Calculated properties

compound, symmetry, theory, result
Ca6Sn2Ge, "P-62m, no. 189", r2SCAN, occupation n_5s per Sn atom 1.7; VBM-referenced center of mass of the occupied Sn 5s partial DOS -6.99 eV; occupation n_5p per Sn atom 4.5; VBM-referenced center of mass of the occupied Sn 5p partial DOS -1.47 eV; occupation n_4s per Ge atom 1.7; VBM-referenced center of mass of the occupied Ge 4s partial DOS -8.16 eV
V13Cr3, "Amm2, no. 38", TM, "near-Fermi-level density of states (DOS, window half-width ≈ 0.4 eV) 1.399 states/eV per atom"